First-principles data

AuZn5 (Amm2); PET-MAD-S 1.6 (machine-learned potential); incompressibility: 89 GPa
cubic PbF2, H_i; the study of a defect (r2SCAN+rVV10, against HSE06's band edges); defect formation energy at mid-gap under the most favorable growth conditions: 1.31 eV
SrMgSi2P4 (I-4, No. 82); DFT-r2SCAN; electron occupation of the 3p subshell per silicon atom: 2.5; electron occupation of the 3p subshell per phosphorus atom: 4.2; DOS-weighted average of E − E_VBM over occupied P 3p states: -2.43 eV
ScMgZnGa (F-43m); DFT-r2SCAN; bare conduction-electron plasma energy E_p: 4.39 eV; lowest plasmon excitation energy: 13.35 eV; solar absorptivity of the opaque material: 38 %; T_vis of a 10 nm film: 21 %; absorptive part ε_2 of the interband dielectric function averaged from 800 to 2500 nm: 51
Mo(110) coating on NaCl(110); r2SCAN+rVV10 (remark: this method failed a lab check: a work of adhesion's change between two substrates); ideal work of separation (W_sep): 0.650 J/m^2; adhesion work (no more than twice the surface energy of the metal): 0.646 J/m^2; angle of contact: 144 °
Ni2AsS2 (P63/mmc, No. 194); r2SCAN+rVV10; layer strain upon isolation from the bulk: -0.3 %; basal spacing of the crystal: 7.13 Å; distance of closest approach between atoms of different layers: 3.25 Å
GaB3N4 (P-43m, No. 215); DFT (LDA); atomic volume: 7.0 Å^3/atom
ScIn2GaN4 (Cm, No. 8); r2SCAN+D3(BJ); theoretical widest band gap in the vicinity of the Fermi level: 1.597 eV; theoretical energy gap between occupied and unoccupied states: 1.597 eV